HSE06 gives interstitial Se (Se_i) in Ba2OSe (space group No. 31) (remark: further charges may be stable) a (0/−2) transition level above the valence band of 1.88 eV and a (0/−2) transition level below the conduction band of 1.02 eV.
LDA+SOC predicts that MoZrSe3Te (space group No. 156) (at 4 GPa) has an electronic DOS in a window of about ±0.2 eV centered on the Fermi energy of 0.513 states/eV per atom.
BEEF-vdW predicts that Al2TaC3 (space group P-3m1) has a minimum optical phonon frequency ω_min at the Γ point (imaginary modes negative) of 35.87 1/cm.
r2SCAN predicts that Ag7Al3 intermetallic (space group No. 6) has a formation energy per atom of -0.02 eV per atom.